DFT results

According to r2SCAN meta-GGA, MoFeSi [No. 62] has a maximum local magnetic moment of 2.43 μB, a magnetization of 0.00 T, an absolute spin polarisation at the Fermi level of 0.00 % and a FM stabilisation energy against the most favourable competing order of -31 meV per magnetic atom.
At the r2SCAN meta-GGA level, Nb24As17S10 [Cm] (remark: the magnetic order is undecided) shows a maximum local magnetic moment of 1.09 μB, a magnetization of 0.03 T, an absolute spin polarisation at the Fermi level of 1 % and a FM stabilisation energy against the most favourable competing order of 0.0 meV per magnetic atom.